r2SCAN with HSE06 band edges gives a Zr₂Ga contact to 3C-SiC (001) (remark: this method failed its lab check) a barrier height ΦBn of 0.38 eV and a barrier height ΦBp of 1.84 eV.